First-principles data

crystal & space group & theory & result \\
\hline
K3NaAg2H6 & P-3m1 & DFT (r2SCAN) & conduction-band density-of-states effective mass 0.86 m_0; conduction band effective density of states N$_c$ at room temperature 2e+19 cm^-3; E$_{CB2}$ − E$_{CB1}$ 1.86 eV; m$_h$* 1.8 m_0; hole density-of-states effective mass 8.6 m_0; 300 K effective density of valence-band states N$_V$ 6.4e+20 cm^-3 \\
monoclinic CsSrMnCl$_6$ & C2, monoclinic & r2SCAN+U+rVV10 & conduction-band density-of-states effective mass 8.2 m_0; conduction band effective density of states N$_c$ at room temperature 5.9e+20 cm^-3; spacing of the two lowest conduction bands in the spin channel of the CBM 4.32 eV; spin splitting between the conduction band edges 2.55 eV; m$_h$* 23 m_0; hole density-of-states effective mass 12 m_0 \\
Li2ScPuS4 & P2/m & DFT (r2SCAN) & conduction-band density-of-states effective mass 6.4 m_0; conduction band effective density of states N$_c$ at room temperature 4.1e+20 cm^-3; spacing of the two lowest conduction bands in the spin channel of the CBM 0.01 eV; spin splitting between the conduction band edges 0.26 eV; m$_h$* 0.78 m_0; hole density-of-states effective mass 1.5 m_0 \\
rhombohedral Sr$_3$InRhO$_6$ & R$\bar{3}$c, rhombohedral & DFT (r2SCAN) & conduction-band density-of-states effective mass 0.45 m_0; conduction band effective density of states N$_c$ at room temperature 7.6e+18 cm^-3; E$_{CB2}$ − E$_{CB1}$ 0.51 eV; m$_h$* 3.4 m_0; hole density-of-states effective mass 7.3 m_0; 300 K effective density of valence-band states N$_V$ 5e+20 cm^-3 \\
trigonal TlAgPuCl$_6$ & P$\bar{3}$1c, trigonal & r2SCAN+rVV10 & conduction-band density-of-states effective mass 18 m_0; conduction band effective density of states N$_c$ at room temperature 2e+21 cm^-3; spacing of the two lowest conduction bands in the spin channel of the CBM 0.28 eV; m$_h$* 2.7 m_0; hole density-of-states effective mass 3.4 m_0; 300 K effective density of valence-band states N$_V$ 1.6e+20 cm^-3 \\
tetragonal Tb$_2$Ti$_2$O$_5$S$_2$ & I4/mmm, tetragonal & DFT (r2SCAN) & conduction-band density-of-states effective mass 2.1 m_0; conduction band effective density of states N$_c$ at room temperature 7.6e+19 cm^-3; E$_{CB2}$ − E$_{CB1}$ 0.02 eV; m$_h$* 0.76 m_0; hole density-of-states effective mass 2.4 m_0; 300 K effective density of valence-band states N$_V$ 9.6e+19 cm^-3 \\
monoclinic YCuSe$_2$ & C2/m, monoclinic & DFT (r2SCAN) & conduction-band density-of-states effective mass 2.4 m_0; conduction band effective density of states N$_c$ at room temperature 9.5e+19 cm^-3; E$_{CB2}$ − E$_{CB1}$ 0.16 eV; m$_h$* 0.85 m_0; hole density-of-states effective mass 1.0 m_0; 300 K effective density of valence-band states N$_V$ 2.5e+19 cm^-3 \\
orthorhombic HfTaN$_3$ & Pnma, orthorhombic & DFT (r2SCAN) & conduction-band density-of-states effective mass 1.3 m_0; conduction band effective density of states N$_c$ at room temperature 3.9e+19 cm^-3; E$_{CB2}$ − E$_{CB1}$ 0.54 eV; m$_h$* 0.50 m_0; hole density-of-states effective mass 0.56 m_0; 300 K effective density of valence-band states N$_V$ 1e+19 cm^-3 \\
orthorhombic Ba$_4$TeSe$_3$ & Pmmm, orthorhombic & r2SCAN+rVV10 & conduction-band density-of-states effective mass 0.88 m_0; conduction band effective density of states N$_c$ at room temperature 2.1e+19 cm^-3; E$_{CB2}$ − E$_{CB1}$ 0.00 eV; m$_h$* 0.76 m_0; hole density-of-states effective mass 1.1 m_0; 300 K effective density of valence-band states N$_V$ 3.1e+19 cm^-3 \\
Tl₂CeF₆ & Immm & DFT (r2SCAN) & conduction-band density-of-states effective mass 24 m_0; conduction band effective density of states N$_c$ at room temperature 3e+21 cm^-3; E$_{CB2}$ − E$_{CB1}$ 0.09 eV; m$_h$* 2.9 m_0; hole density-of-states effective mass 5.4 m_0; 300 K effective density of valence-band states N$_V$ 3.2e+20 cm^-3 \\
Mn4OF6 & P42/nmc & r2SCAN+U & conduction-band density-of-states effective mass 0.50 m_0; conduction band effective density of states N$_c$ at room temperature 8.8e+18 cm^-3; spacing of the two lowest conduction bands in the spin channel of the CBM 1.80 eV; m$_h$* 6.8 m_0; hole density-of-states effective mass 8.6 m_0; 300 K effective density of valence-band states N$_V$ 6.3e+20 cm^-3 \\
rhombohedral CaY$_2$ZrO$_6$ & R3, rhombohedral & DFT (r2SCAN) & conduction-band density-of-states effective mass 2.2 m_0; conduction band effective density of states N$_c$ at room temperature 8.2e+19 cm^-3; E$_{CB2}$ − E$_{CB1}$ 0.03 eV; m$_h$* 6.8 m_0; hole density-of-states effective mass 16 m_0; 300 K effective density of valence-band states N$_V$ 1.6e+21 cm^-3 \\
triclinic C$_{20}$H$_{18}$I$_2$N$_2$O$_6$Pd & P$\bar{1}$, triclinic & r2SCAN+rVV10 & conduction-band density-of-states effective mass 3.4 m_0; conduction band effective density of states N$_c$ at room temperature 1.6e+20 cm^-3; E$_{CB2}$ − E$_{CB1}$ 0.17 eV; m$_h$* 4.1 m_0; hole density-of-states effective mass 5.9 m_0; 300 K effective density of valence-band states N$_V$ 3.6e+20 cm^-3 \\
C8H6CrO3 & P21/c & r2SCAN+rVV10 & conduction-band density-of-states effective mass 10 m_0; conduction band effective density of states N$_c$ at room temperature 8.4e+20 cm^-3; E$_{CB2}$ − E$_{CB1}$ 0.00 eV; m$_h$* 29 m_0; hole density-of-states effective mass 16 m_0; 300 K effective density of valence-band states N$_V$ 1.6e+21 cm^-3 \\
CaMgNbO4F & C2/c & DFT (r2SCAN) & conduction-band density-of-states effective mass 0.75 m_0; conduction band effective density of states N$_c$ at room temperature 1.6e+19 cm^-3; E$_{CB2}$ − E$_{CB1}$ 0.32 eV; m$_h$* 5.5 m_0; hole density-of-states effective mass 12 m_0; 300 K effective density of valence-band states N$_V$ 9.9e+20 cm^-3 \\
C8H16N2O4 & P21 & r2SCAN+rVV10 & conduction-band density-of-states effective mass 3.7 m_0; conduction band effective density of states N$_c$ at room temperature 1.8e+20 cm^-3; E$_{CB2}$ − E$_{CB1}$ 0.05 eV; m$_h$* 8.5 m_0; hole density-of-states effective mass 14 m_0; 300 K effective density of valence-band states N$_V$ 1.3e+21 cm^-3 \\